Calculated properties

Calculations on Hf2TiS6 (C2/m) (at 300 K) with r2SCAN+rVV10 yield a wavenumber below which vibrational modes carry 50% of the heat current of 35 cm^-1 and a wavenumber below which vibrational modes carry 90% of the heat current of 116 cm^-1. With r2SCAN, we obtain for Gd6IrO12 (R-3, rhombohedral) (evaluated at temperature T = 600 K) a wavenumber below which vibrational modes carry 50% of the heat current of 52 cm^-1 and a wavenumber below which vibrational modes carry 90% of the heat current of 141 cm^-1.